[SevenNet-l3i5 (machine-learned potential)] Cu3Sn4O12 [Im-3]: unit cell volume = 455.2 Å³, number of formula units Z = 2
[r2SCAN meta-GGA] Sn₄Ni₃U₃ [No. 220]: unit cell volume (40 atoms) = 841.2 Å³
[DFT (PBEsol)] BiBa₂Br [No. 12]: unit cell volume (Z = 2) = 330.2 Å³
[PBEsol+U] NbZnLaSrO₆ [No. 216]: unit cell volume = 504.1 Å³, number of formula units Z = 4
[r2SCAN+SOC] Pd₄Au₄Ge [No. 139]: unit cell volume = 290.6 Å³, number of atoms in the cell = 18
[r2SCAN+rVV10] AlY₃C [No. 221]: unit cell volume = 115.9 Å³, number of atoms in the cell = 5
[rev-vdW-DF2] BiBr3 [P21/c]: unit cell volume (Z = 2) = 284.4 Å³
[HSE06 hybrid DFT] GaZnNi [No. 47]: unit cell volume (Z = 1) = 45.06 Å³
[DFT (PBE)] dilithium carbonate [No. 194]: unit cell volume = 117.9 Å³, number of atoms in the cell = 12
[DFT (PBEsol)] GaPtYSc [No. 38]: unit cell volume (8 atoms) = 163.6 Å³
[MACE-MPA-0 (machine-learned potential)] NaCu4SO3 [P3m1]: unit cell volume (9 atoms) = 114.4 Å³
[DFT-LDA] TlCr₂ [No. 139]: unit cell volume (Z = 2) = 86.04 Å³
[DFT (PBEsol)] Ga₄PAsBi₂ [No. 8]: unit cell volume = 420.7 Å³, number of atoms in the cell = 16
[DFT-LDA] GeSiO₄ [No. 20]: unit cell volume = 300.5 Å³, number of formula units Z = 4, volume per atom = 12.52 Å³
[DFT (PBEsol)] MoWSi₄ [No. 123]: unit cell volume (6 atoms) = 79.99 Å³, volume per atom = 13.33 Å³
[rev-vdW-DF2] MoSnSe₃Te [No. 6]: unit cell volume (6 atoms) = 148.3 Å³, volume per atom = 24.72 Å³